DFT results

* Ca2Zn3 in Cmcm, no. 63: r2SCAN meta-GGA nearest neighbours (Zn–Zn) 2.52 Å, nearest neighbours (Ca–Zn) 3.09 Å
* Na6MnSe4 in P63mc, no. 186: r²SCAN+rVV10 and HSE06 highest polar longitudinal frequency 257 cm-1
* Sr3P2F in C2/c, no. 15: r²SCAN+rVV10 shifted to the HSE06 gap calculated onset above band gap 0.15 eV, onset of direct absorption at 10 per μm 2.87 eV, direct absorption at 589 nm 0.00 per μm, efficiency of an ideal solar cell 0.5 μm thick by direct absorption 16.1 %
* LaNiSi in P21/c, no. 14: r2SCAN meta-GGA unscreened plasma energy of free electrons 2.57 eV, least unscreened plasma energy over polarisations 2.32 eV, lowest plasmon 13.84 eV, sunlight absorbed by an opaque piece 46 %, daylight through a 10 nm film 25 %, width of hyperbolic range 0.00 eV
* CaZnSn in P63mc, no. 186: r2SCAN meta-GGA colour CIELAB (L*) 85, colour CIELAB (a*) -7, colour CIELAB (b*) 2, colour CIELAB (C*) 7
* CaMo2O5(SeO3)2 in P-1: r²SCAN+rVV10 exfoliation energy 22.2 meV/Å², exfoliation energy 47 meV/atom, layer ionisation energy 7.81 eV, layer electron affinity 4.62 eV
* BaGe2 in P-3m1: r2SCAN meta-GGA field gradient Vzz (Ba) 0.69 ×10²¹ V/m², field gradient's asymmetry (Ba) 0.00, quadrupole coupling size (Ba) 3.92 MHz, highest NQR line (Ba) 1.96 MHz, field gradient Vzz (Ge) -7.24 ×10²¹ V/m², field gradient's asymmetry (Ge) 0.00
* C19H17NO2 in P-1, no. 2: r²SCAN+rVV10 mean electron mass 5.90 m_e